First-principles data

PET-OMat, harmonic, on a structure that the potential relaxed and DFT didn't predicts that Lu2RuO5 in C2/m has an ω_upper/ω_lower of the lowest phonon gap (MLIP, 1 if none) of 1.1, a vibrational zero-point energy calculated with a machine learning force field of 61.8 meV/atom and a MLIP vibrational entropy S_vib at 298 K of 164.0 J/(mol K).